α-quartz-type beryllium fluoride was studied in r2SCAN, where its shear modulus equals 25 GPa and its Young's modulus equals 56 GPa.
Au₃GaSb₂ (P6̄2m) was studied in r²SCAN+rVV10, where its mean absorption of a small sphere in water from 700 to 1350 nm equals 2.9 μm² per μm³ and its mean absorption of a small sphere in water from 400 to 700 nm equals 14.4 μm² per μm³.
C₂Mg₃O₄Ti₃ (P3̄m1) was studied in PBEsol, where its energy of formation equals -2.16 eV per atom.
Within PBEsol, BLuSe₃ (R3̄c) is found to have a hole mass (harmonic mean over directions) of 0.446 m_e, a shear modulus (Hill average) of 24.28 GPa, a Young's modulus (Hill average) of 64.25 GPa, an elastic constant C11 of 111.5 GPa and an elastic constant C12 of 54.85 GPa.
Within r2SCAN, Y4Rh4Si7 (Cmcm) is found to have a density of 6.02 g/cm³, an energy above competing phases of 37 meV/atom and a states at Fermi level of 0.41 per eV per atom.
AgSTe (Pmn2₁) was studied in r2SCAN, where its net moment equals 0.00 μB per atom.
Within HSE06, RbTi2F9 (C2/c) is found to have a theoretical least direct gap of 7.04 eV.
Within r²SCAN+D3(BJ), a sheet of IInTe (P2₁/c) (2 layers) is found to have a cleavage energy of 0.20 J/m².
Br₂CuGaI₂ (C2) was studied in r²SCAN+rVV10, where its volume equals 32.1 Å³ per atom.
Within PBE0, In4P3Bi (P-43m) is found to have a theoretical smallest direct gap of 0.777 eV.
Within PBEsol, fluorite-type AuGa₂ is found to have a density of states within about 0.2 eV of the Fermi level of 0.308 states/eV per atom, a mean Fermi velocity of 11.17 10⁵ m/s, a Drude plasma energy (mean over directions) of 7.641 eV and a resistivity times mean free path, ρλ (mean over directions) of 10.23 10⁻¹⁶ Ω m².
Within r2SCAN, CaKSb (F4̄3m) is found to have an energy of formation of -0.85 eV per atom.
BiInO₂Se (P2/m) (at 10 GPa) was studied in PBE, where its volume equals 18.1 Å³ per atom.
KPbVO4 (P21) (no spin) was studied in r2SCAN, where its bulk modulus equals 29 GPa.
cesium tetrafluorobromate (CsBrF₄) (Immm) was studied in r2SCAN (remark: without LO-TO splitting), where its top optical phonon equals 514 cm⁻¹.
Within WC, lithium barium fluoride (LiBaF₃) (Pm3̄m) is found to have a theoretical band gap of 6.56 eV. When it is measured, the band gap is 9.8 eV.
CuNiAl2 (Fm-3m) was studied in PET-OMAD-S (machine-learned potential), where its volume equals 12.2 Å³ per atom.
BeO₄Y₂ (Pnma) was studied in HSE06, where its theoretical band gap equals 5.35 eV.
C₂SiTa (R3m) was studied in PBEsol, where its elastic constant C13 equals 109.3 GPa, its elastic constant C33 equals 400.0 GPa, its elastic constant C44 equals 49.86 GPa, its Drude plasma energy (mean over directions) equals 3.868 eV, its Drude plasma energy (in the basal plane) equals 3.847 eV and its Drude plasma energy (along c) equals 3.910 eV.
Within r²SCAN, from the optical spectrum, CsMg₄Sb₂Sn (P4/mmm) (wavelength: 633, thickness: 10) is found to have a plasma energy of the free electrons of 2.24 eV.
Within r2SCAN, divanadium hydride (V₂H) (Ibam) is found to have a net moment of 0.00 μB per atom.
Within r²SCAN+U, ClF₃MnRb (P6̄2m) is found to have a density of 3.16 g/cm³ and an energy above competing phases of 86 meV/atom.
EuPbS₂ (P4/mmm) was studied in r²SCAN+rVV10, where its energy of formation equals -1.58 eV per atom.
Lu₂Na₃S₆Y (C2/m) was studied in PET-OMAD-S (machine-learned potential), where its bulk modulus equals 43 GPa.